First-principles data

Compound	Space group	Method	Result
Y3CuO	Cmcm	r2SCAN	Vzz at the Cu nucleus 4.34 ×10²¹ V/m²; copper electric field gradient (EFG) asymmetry parameter 0.59; Cu quadrupolar coupling constant CQ (absolute value) 23.1 MHz; highest Cu NQR frequency 12.2 MHz; Vzz at the O nucleus -0.60 ×10²¹ V/m²; oxygen electric field gradient (EFG) asymmetry parameter 0.71
InGa5I6	No. 12	r²SCAN+rVV10	Vzz at the In nucleus -0.69 ×10²¹ V/m²; indium electric field gradient (EFG) asymmetry parameter 0.17; In quadrupolar coupling constant CQ (absolute value) 12.8 MHz; highest In NQR frequency 2.13 MHz
silver vanadium trioxide	No. 11	r2SCAN	Vzz at the Ag nucleus 5.58 ×10²¹ V/m²; silver electric field gradient (EFG) asymmetry parameter 0.52; Vzz at the V nucleus -1.52 ×10²¹ V/m²; vanadium electric field gradient (EFG) asymmetry parameter 0.40; V quadrupolar coupling constant CQ (absolute value) 1.91 MHz; highest V NQR frequency 0.402 MHz
KCr(C2O4)2·2H2O	C2/m	r²SCAN+U	Vzz at the C nucleus 3.46 ×10²¹ V/m²; carbon electric field gradient (EFG) asymmetry parameter 0.66
SrCoIrB2	No. 119	r2SCAN	Vzz at the B nucleus 1.26 ×10²¹ V/m²; boron electric field gradient (EFG) asymmetry parameter 0.46; B quadrupolar coupling constant CQ (absolute value) 1.24 MHz; highest B NQR frequency 0.641 MHz
LaZn4	Cmcm	r2SCAN	Vzz at the La nucleus 5.03 ×10²¹ V/m²; lanthanum electric field gradient (EFG) asymmetry parameter 0.11; La quadrupolar coupling constant CQ (absolute value) 25.1 MHz; highest La NQR frequency 5.36 MHz
BaAgZnIn2	No. 44	r2SCAN	Vzz at the Ba nucleus -2.38 ×10²¹ V/m²; barium electric field gradient (EFG) asymmetry parameter 0.99; Ba quadrupolar coupling constant CQ (absolute value) 13.6 MHz; highest Ba NQR frequency 7.81 MHz; Vzz at the Ag nucleus 3.01 ×10²¹ V/m²; silver electric field gradient (EFG) asymmetry parameter 0.31
Ba3CaMo2O9	No. 5	r²SCAN+U	Vzz at the Ca nucleus -1.05 ×10²¹ V/m²; calcium electric field gradient (EFG) asymmetry parameter 0.96; Ca quadrupolar coupling constant CQ (absolute value) 1.04 MHz; highest Ca NQR frequency 0.200 MHz; Vzz at the Mo nucleus 4.99 ×10²¹ V/m²; molybdenum electric field gradient (EFG) asymmetry parameter 0.89
LaZn2As2	No. 164	r2SCAN	Vzz at the La nucleus -0.40 ×10²¹ V/m²; lanthanum electric field gradient (EFG) asymmetry parameter 0.00; La quadrupolar coupling constant CQ (absolute value) 2.02 MHz; highest La NQR frequency 0.432 MHz; Vzz at the Zn nucleus -0.20 ×10²¹ V/m²; zinc electric field gradient (EFG) asymmetry parameter 0.00
SrCm2O4	No. 63	r2SCAN	Vzz at the Sr nucleus 6.74 ×10²¹ V/m²; strontium electric field gradient (EFG) asymmetry parameter 0.54; Sr quadrupolar coupling constant CQ (absolute value) 49.7 MHz; highest Sr NQR frequency 8.08 MHz
RbLiScBr5	No. 15	r²SCAN+rVV10	Vzz at the Rb nucleus 3.96 ×10²¹ V/m²; rubidium electric field gradient (EFG) asymmetry parameter 0.66; Rb quadrupolar coupling constant CQ (absolute value) 12.8 MHz; highest Rb NQR frequency 6.83 MHz; Vzz at the Li nucleus 0.033 ×10²¹ V/m²; lithium electric field gradient (EFG) asymmetry parameter 0.73
Ca2MgZn3Ga4	P-4m2	r2SCAN	Vzz at the Ca nucleus 1.29 ×10²¹ V/m²; calcium electric field gradient (EFG) asymmetry parameter 0.45; Ca quadrupolar coupling constant CQ (absolute value) 1.28 MHz; highest Ca NQR frequency 0.268 MHz; Vzz at the Mg nucleus -0.64 ×10²¹ V/m²; magnesium electric field gradient (EFG) asymmetry parameter 0.00
Ni3Ge	No. 194	r2SCAN	Vzz at the Ni nucleus -1.57 ×10²¹ V/m²; nickel electric field gradient (EFG) asymmetry parameter 0.60; Ni quadrupolar coupling constant CQ (absolute value) 6.14 MHz; highest Ni NQR frequency 3.25 MHz; Vzz at the Ge nucleus -2.34 ×10²¹ V/m²; germanium electric field gradient (EFG) asymmetry parameter 0.00
BiInSbO6	No. 102	r2SCAN	Vzz at the Bi nucleus 11.9 ×10²¹ V/m²; bismuth electric field gradient (EFG) asymmetry parameter 0.33; Bi quadrupolar coupling constant CQ (absolute value) 121 MHz; highest Bi NQR frequency 20.0 MHz; Vzz at the In nucleus 6.78 ×10²¹ V/m²; indium electric field gradient (EFG) asymmetry parameter 0.01
Ba2PdAl4Si3	No. 115	r2SCAN	Vzz at the Ba nucleus -3.68 ×10²¹ V/m²; barium electric field gradient (EFG) asymmetry parameter 0.97; Ba quadrupolar coupling constant CQ (absolute value) 21.0 MHz; highest Ba NQR frequency 12.0 MHz; Vzz at the Pd nucleus -7.07 ×10²¹ V/m²; palladium electric field gradient (EFG) asymmetry parameter 0.00
PdAs	Pnma	r2SCAN	Vzz at the As nucleus 4.88 ×10²¹ V/m²; arsenic electric field gradient (EFG) asymmetry parameter 0.47; As quadrupolar coupling constant CQ (absolute value) 36.7 MHz; highest As NQR frequency 19.0 MHz
Bi3O3(AsO4)	No. 160	r2SCAN	Vzz at the Bi nucleus 58.9 ×10²¹ V/m²; bismuth electric field gradient (EFG) asymmetry parameter 1; Bi quadrupolar coupling constant CQ (absolute value) 601 MHz; highest Bi NQR frequency 91.6 MHz; Vzz at the As nucleus -0.56 ×10²¹ V/m²; arsenic electric field gradient (EFG) asymmetry parameter 0.00
C34H20CaO8	No. 2	r²SCAN+rVV10	Vzz at the Ca nucleus -1.48 ×10²¹ V/m²; calcium electric field gradient (EFG) asymmetry parameter 0.67; Ca quadrupolar coupling constant CQ (absolute value) 1.46 MHz; highest Ca NQR frequency 0.297 MHz
Y2RuIn	No. 123	r2SCAN	Vzz at the In nucleus -2.97 ×10²¹ V/m²; indium electric field gradient (EFG) asymmetry parameter 0.00; In quadrupolar coupling constant CQ (absolute value) 55.4 MHz; highest In NQR frequency 9.24 MHz
GaGe2Bi	No. 122	r²SCAN+rVV10	Vzz at the Ga nucleus -1.21 ×10²¹ V/m²; gallium electric field gradient (EFG) asymmetry parameter 0.00; Ga quadrupolar coupling constant CQ (absolute value) 4.99 MHz; highest Ga NQR frequency 2.50 MHz; Vzz at the Ge nucleus -15.1 ×10²¹ V/m²; germanium electric field gradient (EFG) asymmetry parameter 0.54
Ag3OsI2F6	No. 12	r2SCAN	Vzz at the I nucleus 21.5 ×10²¹ V/m²; iodine electric field gradient (EFG) asymmetry parameter 0.57; I quadrupolar coupling constant CQ (absolute value) 357 MHz; highest I NQR frequency 101 MHz
Ru2NbAl	No. 123	r2SCAN	Vzz at the Ru nucleus -4.19 ×10²¹ V/m²; ruthenium electric field gradient (EFG) asymmetry parameter 0.34; Ru quadrupolar coupling constant CQ (absolute value) 46.6 MHz; highest Ru NQR frequency 13.7 MHz; Vzz at the Nb nucleus -0.92 ×10²¹ V/m²; niobium electric field gradient (EFG) asymmetry parameter 0.00
Ba2Ni2Ga	No. 166	r²SCAN+rVV10	Vzz at the Ba nucleus -5.20 ×10²¹ V/m²; barium electric field gradient (EFG) asymmetry parameter 0.00; Ba quadrupolar coupling constant CQ (absolute value) 29.6 MHz; highest Ba NQR frequency 14.8 MHz; Vzz at the Ni nucleus 4.33 ×10²¹ V/m²; nickel electric field gradient (EFG) asymmetry parameter 0.00
CaZrNi10	No. 47	r2SCAN	Vzz at the Ca nucleus 2.52 ×10²¹ V/m²; calcium electric field gradient (EFG) asymmetry parameter 0.00; Ca quadrupolar coupling constant CQ (absolute value) 2.49 MHz; highest Ca NQR frequency 0.533 MHz; Vzz at the Zr nucleus 9.16 ×10²¹ V/m²; zirconium electric field gradient (EFG) asymmetry parameter 0.12
NiSnF6	No. 148	r²SCAN+U	Vzz at the Ni nucleus -0.186 ×10²¹ V/m²; nickel electric field gradient (EFG) asymmetry parameter 0.00; Ni quadrupolar coupling constant CQ (absolute value) 0.730 MHz; highest Ni NQR frequency 0.365 MHz; Vzz at the Sn nucleus -0.98 ×10²¹ V/m²; tin electric field gradient (EFG) asymmetry parameter 0.00
Sr2Rh3Ge	No. 166	r2SCAN	Vzz at the Ge nucleus -6.62 ×10²¹ V/m²; germanium electric field gradient (EFG) asymmetry parameter 0.00; Ge quadrupolar coupling constant CQ (absolute value) 31.4 MHz; highest Ge NQR frequency 5.23 MHz
Rb2NaUI6	No. 14	r²SCAN+U	Vzz at the Rb nucleus -1.17 ×10²¹ V/m²; rubidium electric field gradient (EFG) asymmetry parameter 0.25; Rb quadrupolar coupling constant CQ (absolute value) 3.78 MHz; highest Rb NQR frequency 1.91 MHz; Vzz at the Na nucleus 0.137 ×10²¹ V/m²; sodium electric field gradient (EFG) asymmetry parameter 0.95
CsLiPu2S4	Cmcm	r²SCAN+rVV10	Vzz at the Cs nucleus -4.68 ×10²¹ V/m²; cesium electric field gradient (EFG) asymmetry parameter 0.69; Cs quadrupolar coupling constant CQ (absolute value) 0.388 MHz; highest Cs NQR frequency 0.079 MHz; Vzz at the Li nucleus -0.072 ×10²¹ V/m²; lithium electric field gradient (EFG) asymmetry parameter 0.50
BaPdZn2	No. 63	r2SCAN	Vzz at the Ba nucleus -8.16 ×10²¹ V/m²; barium electric field gradient (EFG) asymmetry parameter 0.77; Ba quadrupolar coupling constant CQ (absolute value) 46.6 MHz; highest Ba NQR frequency 25.5 MHz; Vzz at the Pd nucleus 9.87 ×10²¹ V/m²; palladium electric field gradient (EFG) asymmetry parameter 0.53
TaNb2Zn	P4mm	r2SCAN	Vzz at the Ta nucleus 8.30 ×10²¹ V/m²; tantalum electric field gradient (EFG) asymmetry parameter 0.00; Ta quadrupolar coupling constant CQ (absolute value) 636 MHz; highest Ta NQR frequency 136 MHz; Vzz at the Zn nucleus -2.50 ×10²¹ V/m²; zinc electric field gradient (EFG) asymmetry parameter 0.00
SrAgAuSn2	I-4m2	r2SCAN	Vzz at the Sn nucleus 7.76 ×10²¹ V/m²; tin electric field gradient (EFG) asymmetry parameter 0.59
Hf3NbFe4	P4/mmm	r2SCAN	Vzz at the Nb nucleus -2.14 ×10²¹ V/m²; niobium electric field gradient (EFG) asymmetry parameter 0.05; Nb quadrupolar coupling constant CQ (absolute value) 16.5 MHz; highest Nb NQR frequency 2.76 MHz